Task: estimate the r2SCAN+DMFT at 600 K with no U on the anions result for ZnTi5N6 (C2/m).
Answer: DMFT optical spectral weight below 0.5 eV relative to band theory 91 %, light transmittance τv (10 nm film, DMFT) 71.6 %, DMFT-calculated solar-weighted absorptance of the optically smooth metal 46 %, DMFT absorption coefficient at 633 nm 33.9 per μm, R(633 nm) from DMFT 43 % and Eg from paramagnetic DMFT optics 0.0 eV